Simulation summary

## LaSc3P4 (Pm-3m, #221)
DFT-PBEsol results
bulk modulus B0: 89 GPa

## AgTlPo (Pnma, #62)
r²SCAN+rVV10 results
bulk modulus B0: 41 GPa

## BeZnS2 (P3m1, #156)
DFT-PBEsol results
bulk modulus B0: 86 GPa

## rock-salt LiCl
DFT-PBEsol results
bulk modulus B0: 35 GPa
experimental value: bulk modulus 31.8 GPa (adiabatic)